CaPtAl in P-62m, hexagonal was studied in PBEsol, where its bulk elastic modulus equals 93 GPa. Within PBEsol, In3Ga2P2Sb3 in R3m, rhombohedral is found to have a bulk elastic modulus of 50 GPa. Within r²SCAN, CaMg6Zn2 in P4/mmm, tetragonal is found to have a bulk elastic modulus of 41 GPa. Within r²SCAN, Mg6PdSb2 in P-62m, hexagonal is found to have a bulk elastic modulus of 53 GPa. YVF6 in Fm-3m, cubic was studied in r2SCAN+U, where its bulk elastic modulus equals 93 GPa. La6Mg5Ga in Cmmm was studied in r²SCAN, where its bulk elastic modulus equals 37 GPa. Al2HfO5 in Cmcm, orthorhombic was studied in r²SCAN, where its bulk elastic modulus equals 178 GPa. Within r²SCAN, Sr2Ga2Sn3 in C2/m is found to have a bulk elastic modulus of 44 GPa. Within r²SCAN, TiMo2In2C2 in P6_3/mmc, hexagonal is found to have a bulk elastic modulus of 168 GPa. Cd3BiClI2 in Pm, monoclinic was studied in HSE12s, where its bulk elastic modulus equals 15 GPa. Within r2SCAN+U, CuMnV4O12 in C2 is found to have a bulk elastic modulus of 64 GPa. Within PET-OMat-S (machine-learned potential), PdO2F in C222_1, orthorhombic (fixed NiO2F cell) is found to have a bulk elastic modulus of 131 GPa.